We ran DFT (r2SCAN) on Cu₂RhSc₃ [P-3m1] and found that its average partial charge on scandium by Bader partitioning is 1.52 e, its average partial charge on rhodium by Bader partitioning is -2.02 e and its average partial charge on copper by Bader partitioning is -1.27 e.
We ran r2SCAN+rVV10 on C₁₀H₈O₂ [P2₁] and found that its average partial charge on carbon by Bader partitioning is 0.19 e, its average partial charge on hydrogen by Bader partitioning is 0.06 e and its average partial charge on oxygen by Bader partitioning is -1.20 e.
We ran r2SCAN+rVV10 on Se₂S [C2] and found that its average partial charge on selenium by Bader partitioning is 0.13 e and its average partial charge on sulfur by Bader partitioning is -0.26 e.
We ran DFT (r2SCAN) on InZn₈Au₂ [C2/m] and found that its average partial charge on gold by Bader partitioning is -0.91 e, its average partial charge on zinc by Bader partitioning is 0.19 e and its average partial charge on indium by Bader partitioning is 0.28 e.